PBEsol + SOC gives HfZr5 [No. 191] a superconducting energy gap of 0.12 meV, a London penetration depth λL of 61 nm, a superconducting coherence length of 500 nm, an electronic heat capacity coefficient renormalised by electron-phonon coupling of 15 mJ/(K² mol of formula units), a N_↑(EF) + N_↓(EF) of 0.74 per eV per atom and a ħΩ_p of 3.9 eV. r2SCAN predicts that Zr3Al2 [No. 136] has a superconducting energy gap of 1.3 meV, a superconducting gap spread of 67 %, a London penetration depth λL of 100 nm, a superconducting coherence length of 18 nm, an electronic heat capacity coefficient renormalised by electron-phonon coupling of 28 mJ/(K² mol of formula units) and a N_↑(EF) + N_↓(EF) of 1.19 per eV per atom. PBEsol + SOC gives CaPt3P [No. 129] a superconducting energy gap of 0.70 meV, a superconducting gap spread of 72 %, a London penetration depth λL of 77 nm, a superconducting coherence length of 68 nm, an electronic heat capacity coefficient renormalised by electron-phonon coupling of 9.7 mJ/(K² mol of formula units) and a N_↑(EF) + N_↓(EF) of 0.45 per eV per atom. PBEsol + SOC predicts that Hf3C2N [No. 71] has a superconducting energy gap of 0.022 meV, a London penetration depth λL of 40 nm, a superconducting coherence length of 6300 nm, an electronic heat capacity coefficient renormalised by electron-phonon coupling of 3.6 mJ/(K² mol of formula units), a N_↑(EF) + N_↓(EF) of 0.19 per eV per atom and a ħΩ_p of 5.7 eV. r2SCAN predicts that In2BiTe [No. 166] has a superconducting energy gap of 0.27 meV, a superconducting gap spread of 20 %, a London penetration depth λL of 43 nm, a superconducting coherence length of 480 nm, an electronic heat capacity coefficient renormalised by electron-phonon coupling of 5.8 mJ/(K² mol of formula units) and a N_↑(EF) + N_↓(EF) of 0.37 per eV per atom.